- RuAlC (P21/m): PBEsol+DMFT γ 1.767 mJ/(mol K²)
- Sc<sub>2</sub>FeC<sub>2</sub> (C2/m): PBEsol+DMFT γ 21.900 mJ/(mol K²)